First-principles data

r²SCAN+rVV10 run on I4/mmm TaNi2(110) on F-43m AlP(110) (remark: this method failed a lab check: work of separation) finished: work of separation = 2.56 J/m²
r²SCAN run on Co7B (Im-3m) finished: largest atomic moment = 2.10 μB, magnetisation = 1.84 T, size of the spin polarisation at Fermi level = 59 %, lead of parallel spins over the best other order = 144 meV per magnetic atom
r²SCAN run on PdPt2Bi2 (R-3m), ε_biax = +2% in the (0001) plane finished: lowest optical phonon at the zone centre (negative if imaginary) = 68.53 cm⁻¹
r²SCAN run on Rb2Co3S4 (Ibam) finished: hole mass (along a) = 6.8 m_e, hole mass (along b) = 12 m_e